First-principles data

| crystal | system | method | electronic gap of the bands employed (HSE06 hybrid functional) [eV] |
|---|---|---|---|
| 2H-tungsten telluride | temperature: 900, bands: hse06, carriers: electrons, doping: 19 | r2SCAN's bands fitted to HSE06's (without spin-orbit coupling) | 1.41 |